First-principles data

Q: What does DFT (LDA) give for Dy4GaSbS9 in Aea2 (remark: 4f levels left out)?
A: The calculated VBM–CBM gap is 2.00 eV.
Experimentally, it has a band gap of 2.58 eV (orthorhombic).

Task: estimate the r2SCAN shifted to the HSE06 gap result for NaSbP2S6 in P21/c.
Answer: refractive index n (λ → ∞) 2.56, clamped-ion dielectric permittivity ε(∞) 6.54, real refractive index (589 nm) 2.77, birefringence in the long-wavelength limit 0.088, optical birefringence at 589 nm 0.138 and νd 8.3

Q: What does DFT (r2SCAN) give for Pt3CuZn in C2/c?
A: The nearest-neighbour bond length d(Pt–Cu) is 2.63 Å and the nearest-neighbour bond length d(Pt–Zn) is 2.65 Å.

Q: What does r2SCAN+rVV10 with HSE06 band edges give for a cubic TiN(100)/trigonal Li2ZrF6(10-10) Schottky contact (remark: this method failed a lab check: a barrier's change between two metals on one substrate)?
A: The n-SBH is 1.10 eV and the p-SBH is 7.89 eV.

Task: estimate the DFT (r2SCAN) result for intermetallic La5MgZn6 in Immm.
Answer: rigidity modulus 21.9 GPa, Young's modulus (Y) 56.5 GPa, Poisson ratio (ν) 0.29, ρ_calc 6.16 g cm⁻³, bulk modulus 44.5 GPa and elastic anisotropy index Aᵁ 0.77

Task: estimate the DFT (LDA) result for intermetallic HfTi3Zn4 in I4/mmm.
Answer: V/N 15.0 Å^3/atom

Q: What does DFT (r2SCAN) give for the scandium palladium selenide Sc3PdSe in Cmcm (remark: metallic, and in good metals electrons carry most of the heat)?
A: The bulk modulus divided by modulus of rigidity is 2.25, the longitudinal sound velocity vL is 5.13 km/s, the S-wave velocity VS is 2.71 km/s, the mean acoustic wave velocity is 3.03 km/s, the ΘD is 326 K and the κL,min is 0.76 W/(m K).

Q: What does r2SCAN+U give for CoMnP2O7 in P1?
A: The me* (DOS) is 32 mₑ, the effective density of states in the conduction band at 300 K is 4.6e+21 cm⁻³, the separation between the lowest conduction band and the next one of the same spin is 0.84 eV, the effective mass of holes is 3.7 mₑ, the mdh* is 6.0 mₑ and the valence band effective density of states Nv at 300 K is 3.7e+20 cm⁻³.

Q: What does r2SCAN+U give for NiMoO4 in Cmcm (at 300 K)?
A: The 3rd-order/2nd-order force ratio in percent for thermal displacements with classical statistics is 14, the 100 × τ_4ph⁻¹/τ_total⁻¹ for heat-carrying modes is 5 and the percentage of κ_lat carried by phonon coherences is 3.

Q: What does DFT-PBEsol give for the barium yttrium oxide Ba3Y2O6 in Cmce?
A: The magnetic moment per atom is 0.00 μ_B/atom.

Task: estimate the r2SCAN+rVV10 shifted to the HSE06 gap result for the francium potassium chloride FrK4Cl5 in Immm.
Answer: direct absorption edge (α = 1 μm⁻¹) 6.17 eV, calculated onset–gap separation (E_onset − E_gap) 0.29 eV, direct absorption edge (α = 10 μm⁻¹) 7.10 eV, direct optical absorption coefficient α at λ = 589 nm 0.00 per μm and theoretical maximum power conversion efficiency of a 0.5 μm thick solar cell from direct absorption 0.0 %

Task: estimate the r2SCAN+rVV10 with HSE06 band edges result for a SnSe2/HfNBr van der Waals heterostructure.
Answer: conduction band discontinuity ΔEc (positive if higher in SnSe2) -1.04 eV

Task: estimate the DFT (r2SCAN) result for the copper iridium oxide Cu3IrO5 in P2/m.
Answer: ΔEf -0.78 eV per atom

Q: What does r2SCAN+U give for the lanthanum nickel cobalt oxide La4NiCo3O12 in P-1?
A: The elastic stiffness constant C11 is 243 GPa, the elastic stiffness constant C12 is 120 GPa, the elastic stiffness constant C13 is 97.9 GPa, the elastic stiffness constant C22 is 287 GPa, the elastic stiffness constant C23 is 140 GPa and the elastic stiffness constant C33 is 262 GPa.

Q: What does vdW-DF-C09 give for intermetallic Ba4Ag in Pm-3m?
A: The lowest zone-center optical phonon frequency (negative if imaginary) is 28.19 1/cm.

Q: What does DFT (r2SCAN) give for intermetallic Ti8Cu3Zn in P4/mmm?
A: The hyperbolic bandwidth is 0.00 eV and the average interband dielectric loss factor ε″ over the 800–2500 nm band is 38.

Task: estimate the r2SCAN with HSE06 band edges result for interstitial O in Mg2Ge3O8 in C2/m.
Answer: unpaired electron count at charge +2 0.00, unpaired electron count at charge 0 0.00, unpaired electron count at charge -1 1 and unpaired electron count at charge -2 0.00

Task: estimate the DFT (r2SCAN) result for the lanthanum palladium silicide LaPd6Si6 in Ibam.
Answer: PDOS(EF) of lanthanum 5d orbitals per eV per atom of La 0.42, PDOS(EF) of lanthanum 4f orbitals per eV per atom of La 0.054, PDOS(EF) of palladium 4d orbitals per eV per atom of Pd 0.16 and PDOS(EF) of silicon 3p orbitals per eV per atom of Si 0.20

Q: What does r2SCAN with HSE06 band edges give for Fe on Cu's site in KBi2CuS4 in Cmc21 (remark: further charges may be stable)?
A: The ZPL for capture of a valence-band hole (initial charge state +1) is 0.87 eV, the lattice relaxation energy for hole capture by the +1 charge state is 0.36 eV, the average phonon energy for hole capture in charge state +1 is 25 meV, the lower bound on the Huang–Rhys factor S for hole capture in charge state +1 is 14.8, the classical nonradiative hole-trapping barrier (defect charge +1 before capture) is 0.17 eV and the emission maximum assuming radiative hole capture by a center of charge +1 is 0.51 eV.

Q: What does DFT (r2SCAN) give for Al on La's site next to N on O's site in hexagonal La2O3 in P-3m1?
A: The (+4/+2) transition level above the valence band is 1.08 eV and the (+2/-1) transition level above the valence band is 1.53 eV.

Task: estimate the DFT (r2SCAN) result for Pt in dilute solid solution in four-layer hexagonal BaRuO3 (remark: it replaces Ru; with a chemical potential of -1.73 eV for the replaced atom).
Answer: solution energy referenced to the solute's elemental chemical potential 0.42 eV

Task: estimate the DFT (r2SCAN) result for V12NiPt3 in Pmmm.
Answer: mean net atomic charge of V from Bader analysis 0.70 e, mean net atomic charge of Ni from Bader analysis -1.45 e and mean net atomic charge of Pt from Bader analysis -2.32 e

Task: estimate the DFT (r2SCAN) result for Al5Sb3As2 in Cm (+2.25% biaxial strain in the (001) plane).
Answer: lowest zone-center optical phonon frequency (negative if imaginary) 66.67 1/cm

Q: What does vdW-DF give for Cd7STe6 in R3m?
A: The hole effective mass mh* harmonically averaged over directions is 0.170 mₑ.